Compound; Symmetry; expt.; Functional; Result
Y5ZnGa2; #140; -; r2SCAN meta-GGA; "formation energy relative to the convex hull 34 meV/atom; E_coh per atom 3.95 eV atom⁻¹; density of states at the Fermi energy 0.73 per eV per atom; bare electronic specific heat coefficient γ 13.76 mJ/(mol K²); density ρ 5.17 g/cm³"
USb; R-3m; "USb (Fm-3m): cohesive energy = 930 kJ/mol (heats of formation), formation enthalpy = -139 kJ/mol (298.15 K, direct reaction calorimetry); USb (NaCl type, Fm-3m): density = 9.98 g/cm³"; r²SCAN+rVV10; "formation energy relative to the convex hull 0.0 meV/atom; E_coh per atom 5.06 eV atom⁻¹; density of states at the Fermi energy 0.29 per eV per atom; bare electronic specific heat coefficient γ 1.38 mJ/(mol K²); density ρ 9.64 g/cm³; formation energy E_f calculated with spin–orbit coupling (SOC) -0.644 eV atom⁻¹"
Sr3LaV4O12; #87; -; r²SCAN+U; "formation energy relative to the convex hull 0.0 meV/atom; density of states at the Fermi energy 0.08 per eV per atom; bare electronic specific heat coefficient γ 3.6 mJ/(mol K²); density ρ 5.72 g/cm³"
Ag2CoCr2S6; #12; -; r2SCAN meta-GGA; "formation energy relative to the convex hull 68 meV/atom; E_coh per atom 3.80 eV atom⁻¹; density of states at the Fermi energy 0.07 per eV per atom; bare electronic specific heat coefficient γ 1.8 mJ/(mol K²); density ρ 4.44 g/cm³"
Gd2C3; I-43d; density = 8.024 g/cm³ (X-ray); r2SCAN meta-GGA; "formation energy relative to the convex hull 23 meV/atom; E_coh per atom 6.52 eV atom⁻¹; density of states at the Fermi energy 0.13 per eV per atom; bare electronic specific heat coefficient γ 1.50 mJ/(mol K²); density ρ 8.02 g/cm³"
CaZn8; #139; -; r2SCAN meta-GGA; "formation energy relative to the convex hull 190 meV/atom; E_coh per atom 1.57 eV atom⁻¹; density of states at the Fermi energy 0.27 per eV per atom; bare electronic specific heat coefficient γ 5.67 mJ/(mol K²); density ρ 6.39 g/cm³"
TiRu7O16; Immm; -; r2SCAN meta-GGA; "formation energy relative to the convex hull 22 meV/atom; E_coh per atom 5.36 eV atom⁻¹; density of states at the Fermi energy 0.31 per eV per atom; bare electronic specific heat coefficient γ 17.5 mJ/(mol K²); density ρ 6.65 g/cm³"
ScTiAl2; #123; -; r2SCAN meta-GGA; "formation energy relative to the convex hull 25 meV/atom; E_coh per atom 4.41 eV atom⁻¹; density of states at the Fermi energy 0.78 per eV per atom; bare electronic specific heat coefficient γ 7.32 mJ/(mol K²); density ρ 3.46 g/cm³"
HfTi3; #63; -; r2SCAN meta-GGA; "formation energy relative to the convex hull 61 meV/atom; E_coh per atom 5.06 eV atom⁻¹; density of states at the Fermi energy 0.80 per eV per atom; bare electronic specific heat coefficient γ 7.52 mJ/(mol K²); density ρ 7.18 g/cm³; formation energy E_f calculated with spin–orbit coupling (SOC) 0.044 eV atom⁻¹"
Mg2NbIr3; #65; -; r2SCAN meta-GGA; "formation energy relative to the convex hull 0.0 meV/atom; E_coh per atom 5.79 eV atom⁻¹; density of states at the Fermi energy 0.19 per eV per atom; bare electronic specific heat coefficient γ 2.70 mJ/(mol K²); density ρ 13.01 g/cm³; formation energy E_f calculated with spin–orbit coupling (SOC) -0.563 eV atom⁻¹"
Y3Mg3NiPt2; P-62m; -; r2SCAN meta-GGA; "formation energy relative to the convex hull 13 meV/atom; E_coh per atom 4.48 eV atom⁻¹; density of states at the Fermi energy 0.85 per eV per atom; bare electronic specific heat coefficient γ 18.09 mJ/(mol K²); density ρ 6.98 g/cm³; formation energy E_f calculated with spin–orbit coupling (SOC) -0.752 eV atom⁻¹"
LaAgZn2; #216; -; r2SCAN meta-GGA; "formation energy relative to the convex hull 124 meV/atom; E_coh per atom 2.66 eV atom⁻¹; density of states at the Fermi energy 0.40 per eV per atom; bare electronic specific heat coefficient γ 3.72 mJ/(mol K²); density ρ 7.44 g/cm³"
Ag5Br2Cl5; #2; -; r²SCAN+rVV10; "formation energy relative to the convex hull 10 meV/atom; E_coh per atom 2.68 eV atom⁻¹; density of states at the Fermi energy 0.36 per eV per atom; bare electronic specific heat coefficient γ 10.2 mJ/(mol K²); density ρ 5.39 g/cm³"
U4RhGa12; Im-3m; -; r2SCAN meta-GGA; "formation energy relative to the convex hull 0.0 meV/atom; E_coh per atom 4.11 eV atom⁻¹; density of states at the Fermi energy 0.28 per eV per atom; bare electronic specific heat coefficient γ 11.2 mJ/(mol K²); density ρ 9.90 g/cm³; formation energy E_f calculated with spin–orbit coupling (SOC) -0.493 eV atom⁻¹"
Hf2TiC3; #62; -; r2SCAN meta-GGA; "formation energy relative to the convex hull 51 meV/atom; E_coh per atom 7.71 eV atom⁻¹; density of states at the Fermi energy 0.12 per eV per atom; bare electronic specific heat coefficient γ 1.68 mJ/(mol K²); density ρ 10.36 g/cm³; formation energy E_f calculated with spin–orbit coupling (SOC) -1.001 eV atom⁻¹"
Y4CrGa12; #229; -; r2SCAN meta-GGA; "formation energy relative to the convex hull 34 meV/atom; E_coh per atom 3.72 eV atom⁻¹; density of states at the Fermi energy 0.33 per eV per atom; bare electronic specific heat coefficient γ 13.3 mJ/(mol K²); density ρ 6.47 g/cm³"
Sc6IrIn5; #71; -; r2SCAN meta-GGA; "formation energy relative to the convex hull 47 meV/atom; E_coh per atom 4.21 eV atom⁻¹; density of states at the Fermi energy 0.64 per eV per atom; bare electronic specific heat coefficient γ 18.2 mJ/(mol K²); density ρ 6.74 g/cm³; formation energy E_f calculated with spin–orbit coupling (SOC) -0.607 eV atom⁻¹"
Zr2FeCo; #123; -; r2SCAN meta-GGA; "formation energy relative to the convex hull 53 meV/atom; E_coh per atom 5.37 eV atom⁻¹; density of states at the Fermi energy 0.50 per eV per atom; bare electronic specific heat coefficient γ 4.72 mJ/(mol K²); density ρ 7.52 g/cm³"
CaYCu4; #71; -; r2SCAN meta-GGA; "formation energy relative to the convex hull 38 meV/atom; E_coh per atom 3.77 eV atom⁻¹; density of states at the Fermi energy 0.58 per eV per atom; bare electronic specific heat coefficient γ 8.16 mJ/(mol K²); density ρ 5.65 g/cm³"
SrAg6P2; #123; -; r2SCAN meta-GGA; "formation energy relative to the convex hull 49 meV/atom; E_coh per atom 3.14 eV atom⁻¹; density of states at the Fermi energy 0.32 per eV per atom; bare electronic specific heat coefficient γ 6.75 mJ/(mol K²); density ρ 7.84 g/cm³"
Sr6AuAs2N; #14; -; r²SCAN+rVV10; "formation energy relative to the convex hull 101 meV/atom; E_coh per atom 3.61 eV atom⁻¹; density of states at the Fermi energy 0.13 per eV per atom; bare electronic specific heat coefficient γ 3.1 mJ/(mol K²); density ρ 4.88 g/cm³; formation energy E_f calculated with spin–orbit coupling (SOC) -0.975 eV atom⁻¹"
ScPtZn4; #51; -; r2SCAN meta-GGA; "formation energy relative to the convex hull 84 meV/atom; E_coh per atom 3.06 eV atom⁻¹; density of states at the Fermi energy 0.40 per eV per atom; bare electronic specific heat coefficient γ 5.64 mJ/(mol K²); density ρ 8.46 g/cm³; formation energy E_f calculated with spin–orbit coupling (SOC) -0.451 eV atom⁻¹"
Ra5SiI5; #12; -; r²SCAN+rVV10; "formation energy relative to the convex hull 47 meV/atom; E_coh per atom 3.32 eV atom⁻¹; density of states at the Fermi energy 0.38 per eV per atom; bare electronic specific heat coefficient γ 9.8 mJ/(mol K²); density ρ 5.43 g/cm³; formation energy E_f calculated with spin–orbit coupling (SOC) -1.453 eV atom⁻¹"
RuPtGaAl; #216; -; r2SCAN meta-GGA; "formation energy relative to the convex hull 66 meV/atom; E_coh per atom 5.32 eV atom⁻¹; density of states at the Fermi energy 0.32 per eV per atom; bare electronic specific heat coefficient γ 3.00 mJ/(mol K²); density ρ 11.87 g/cm³; formation energy E_f calculated with spin–orbit coupling (SOC) -0.700 eV atom⁻¹"